DFT results

| crystal | symmetry | functional | result |
|---|---|---|---|
| SiS2-type beryllium iodide | - | r²SCAN+rVV10 | electron effective mass along the a axis 0.69 m_e; electron effective mass along the b axis 0.84 m_e; effective mass of electrons along the crystallographic c axis 1.4 m_e |
| Hf2ZrNi4Bi2Sb2 | I-42m, No. 121 | DFT (r2SCAN) | electron eff. mass (ab plane) 1.3 m_e; effective mass of electrons along the crystallographic c axis 0.43 m_e |
| yttrium scandium iridium oxide (YScIrO6) | P-31c, No. 163 | DFT (r2SCAN) | electron eff. mass (ab plane) 1.3 m_e; effective mass of electrons along the crystallographic c axis 1.6 m_e |
| rubidium potassium plutonium oxide (Rb2K3PuO6) | C2/m, No. 12 | DFT (r2SCAN) | me* at 4° from [10−1] 19 m_e; me* at 8° from [101] 31 m_e |
| Cs3NdAs2O6 | P-3m1, No. 164 | DFT (r2SCAN) | electron eff. mass (ab plane) 1.1 m_e; effective mass of electrons along the crystallographic c axis 11 m_e |
| C12H28Br12Cu6N4Pb | R-3, No. 148 | r²SCAN+rVV10 | electron eff. mass (ab plane) 1.5 m_e; effective mass of electrons along the crystallographic c axis 0.88 m_e |
| rubidium silver titanium selenide (Rb2Ag2TiSe4) | C222, No. 21 | r²SCAN+rVV10 | electron effective mass along the a axis 0.81 m_e; electron effective mass along the b axis 1.1 m_e; effective mass of electrons along the crystallographic c axis 1.2 m_e |
| rubidium samarium terbium telluride (Rb3Sm2TbTe6) | C2/m, No. 12 | r²SCAN+rVV10 | electron effective mass along the a axis 0.42 m_e; electron effective mass along the b axis 0.42 m_e; conduction-band effective mass normal to the (001) plane 0.72 m_e |
| Cs10O3Br4 | I4/mmm, No. 139 | r²SCAN+rVV10 | electron eff. mass (ab plane) 0.39 m_e; effective mass of electrons along the crystallographic c axis 0.53 m_e |
| barium vanadium sulfide | Cc, No. 9 | DFT (r2SCAN) | electron effective mass along the b axis 2.1 m_e; effective mass mn* for electrons 22° away from the a axis 4.5 m_e; me* at 22° from the ab-plane normal 6.1 m_e |
| C13H13O5PW | P-1 | r²SCAN+rVV10 | electron effective mass along the a axis 2.0 m_e; me* at 24° from [011] 26 m_e; me* at 3° from [01−1] 44 m_e |
| silver chromium oxide (AgCrO4) | C2/m, No. 12 | r²SCAN+rVV10 | electron effective mass along the b axis 1.5 m_e; me* at 23° from [101] 6.3 m_e; me* at 19° from [10−1] 31 m_e |
| CaFe2O(BO3)2 | R32, No. 155 | r²SCAN+U | electron eff. mass (ab plane) 34 m_e |
| yttrium silver fluoride (YAg2F5) | Pnma, No. 62 | DFT (r2SCAN) | electron effective mass along the b axis 0.49 m_e; electron effective mass along the a axis 0.52 m_e; effective mass of electrons along the crystallographic c axis 0.54 m_e |
| K8OBr3Cl3 | R-3m | r²SCAN+rVV10 | electron eff. mass (ab plane) 0.56 m_e; effective mass of electrons along the crystallographic c axis 0.59 m_e |
| MnC10O2N8H8 | P-1, No. 2 | r²SCAN+rVV10 | me* at 3° from [01−1] 1.1 m_e; mn* at 6° to the bc-plane normal 4.9 m_e; me* at 9° from [011] 36 m_e |